Computed values

Ni$_{2}$CoTi in I4/mmm
functional: r²SCAN
states at the Fermi level: 0.36 per eV per atom

PtCaSr$_{2}$ in Pnma
functional: r²SCAN
field gradient Vzz (Sr): 3.58 ×10²¹ V/m²
field gradient's asymmetry (Sr): 0.65
quadrupole coupling size (Sr): 26.4 MHz
highest NQR line (Sr): 4.25 MHz
field gradient Vzz (Ca): -3.66 ×10²¹ V/m²
field gradient's asymmetry (Ca): 0.27